Computed values

crystal & space group & functional & result \\
\hline
ruthenium trioxide & P6$_{3}$22 & DFT-r2SCAN & states at the Fermi level per eV per atom of its element (Ru 4d) 0.59; states at the Fermi level per eV per atom of its element (O 2p) 0.23 \\
AuBa$_{3}$ & Pnma & DFT-r2SCAN & states at the Fermi level per eV per atom of its element (Ba 5d) 0.92; states at the Fermi level per eV per atom of its element (Au 5d) 0.027 \\